Calculated properties

orthorhombic WTiIr2O8 (space group #35) (-1% biaxial strain parallel to (100)) was studied in DFT (r2SCAN), where its V/N equals 11 A^3/atom.
Within HSE12, tetragonal BaNdN (space group #129) is found to have a calculated energy gap of 0.0 eV.
orthorhombic TaPt2 (space group #71) was studied in HSEsol, where its average DOS within approximately ±0.2 eV of the Fermi level equals 0.402 states/eV per atom and its average Fermi velocity equals 7.714 10⁵ m/s.
Within DFT (PBEsol), a neutral O vacancy in Ba3Bi4O12 (space group Im-3) (38-atom cell, from the pure elements) is found to have an energy of formation of 1.1 eV.